{"formula": "scandium indium selenide (ScInSe₃)", "sg": "P3m1", "case": "two-dimensional crystal, 3-layer slab", "xc": "r²SCAN+D3(BJ)", "cleavage energy [J/m²]": 0.52}
{"formula": "lithium iron fluoride (LiFeF₄)", "sg": "P2/c", "xc": "r2SCAN", "net moment [μB per atom]": 0.00}
{"formula": "GeCl2", "sg": "Pnnm", "xc": "rev-vdW-DF2", "density [g/cm³]": 3.10}
{"formula": "(Cl₃)(AsF₆)", "sg": "P2/c", "xc": "r²SCAN+rVV10", "density [g/cm³]": 3.01, "energy above competing phases [meV/atom]": 13, "cohesive energy [eV/atom]": 2.78}
{"formula": "rubidium nitride (RbN₃)", "sg": "P4/mmm", "case": "12 GPa", "xc": "PET-MAD-S 1.6+D3(BJ) (machine-learned potential)", "volume [Å³ per atom]": 14.4}
{"formula": "In2PAs", "sg": "P3m1", "case": "neutral In vacancy (next to 1 As and 3 P), 36-atom cell", "xc": "PBE+D3(BJ)", "remark": "doubtful: the moment doesn't fit the electron count, so bands are partly filled on this k-mesh", "net spin moment of the cell [μB]": 1.276, "largest spin moment on one atom [μB]": 0.177}
{"formula": "Sb₂Se₃", "sg": "Pnma", "case": "two-dimensional crystal, 2-layer slab", "xc": "PBE+D3(BJ)", "cleavage energy [J/m²]": 0.56}
{"formula": "lithium rhodium phosphide (LiRhP)", "sg": "F-43m", "xc": "PBE", "net moment [μB per atom]": 0.00}
{"formula": "Li₄PdHg₂Cd intermetallic", "sg": "I4/mmm", "xc": "a learned potential, quasi-harmonic to first order, on a structure that the potential relaxed and DFT didn't", "mean Grüneisen parameter at 300 K by a learned potential": 2.23, "thermal pressure coefficient at 300 K by a learned potential [MPa/K]": 5.17, "thermal expansion along a at 300 K by a learned potential [10⁻⁶/K]": 47.6, "thermal expansion along b at 300 K by a learned potential [10⁻⁶/K]": 47.6, "thermal expansion along c at 300 K by a learned potential [10⁻⁶/K]": 20.7}
{"formula": "PdAu₃Sn₆ intermetallic", "sg": "P3m1", "xc": "r2SCAN", "density [g/cm³]": 9.91, "energy above competing phases [meV/atom]": 23, "cohesive energy [eV/atom]": 3.56, "states at Fermi level [per eV per atom]": 0.37}
{"formula": "In₂Al₃B₃N₈", "sg": "Pm", "xc": "LAK", "hole mass (harmonic mean over directions) [m_e]": 0.672}
{"formula": "BaCuSF", "sg": "P4/nmm", "xc": "PET-OMAD-S (machine-learned potential)", "elastic constant C44 [GPa]": 37.13, "Poisson's ratio (Hill average)": 0.292, "longitudinal speed of sound in a polycrystal [km/s]": 4.296, "transverse speed of sound in a polycrystal [km/s]": 2.330, "elastic Debye temperature [K]": 293.4}
{"formula": "double perovskite Sr₂CrNbO₆", "xc": "HSE06", "calculated least direct gap [eV]": 3.64, "density [g/cm³]": 5.68}
{"formula": "Tl2ZnAlTe5", "sg": "Imm2", "xc": "r²SCAN+rVV10", "lowest plasma frequency of any direction [eV]": 0.16, "highest plasma frequency of any direction [eV]": 5.25, "root-mean-square Fermi velocity [10⁵ m/s]": 14.43, "resistivity times mean free path [10⁻¹⁶ Ω m²]": 44.6, "resistivity times mean free path, along the best axis [10⁻¹⁶ Ω m²]": 29.5, "spin polarisation of the current, negative for the minority spin [%]": 0.0}
{"formula": "bismuth rhodium selenide (BiRhSe)", "sg": "P2₁3", "xc": "PBEsol", "calculated band gap [eV]": 0.25}
{"formula": "YBiV2O8", "sg": "I-4m2", "xc": "PBEsol", "static permittivity": 19.7}